DFT results

| formula | space group | theory | result |
|---|---|---|---|
| B4FeGd | Pbam, orthorhombic | DFT (r2SCAN) | crystal binding energy relative to isolated atoms 6.12 eV atom⁻¹; total DOS at the Fermi energy 0.20 per eV per atom; bare Sommerfeld coefficient 2.76 mJ/(mol K²); mass per unit volume 7.27 g/cc |
| Ti2MoMn3 | P4/mmm | DFT (r2SCAN) | crystal binding energy relative to isolated atoms 4.16 eV atom⁻¹; total DOS at the Fermi energy 0.41 per eV per atom; bare Sommerfeld coefficient 5.82 mJ/(mol K²); mass per unit volume 7.51 g/cc |
| GaIn6Mg2 | C2/m, monoclinic | DFT (r2SCAN) | crystal binding energy relative to isolated atoms 2.33 eV atom⁻¹; total DOS at the Fermi energy 0.38 per eV per atom; bare Sommerfeld coefficient 8.01 mJ/(mol K²); mass per unit volume 6.30 g/cc |
| Ce3GaMg2Pt3 | Amm2, orthorhombic | DFT (r2SCAN) | crystal binding energy relative to isolated atoms 4.88 eV atom⁻¹; total DOS at the Fermi energy 1.27 per eV per atom; bare Sommerfeld coefficient 26.91 mJ/(mol K²); mass per unit volume 9.42 g/cc; formation enthalpy with spin-orbit coupling -0.959 eV atom⁻¹ |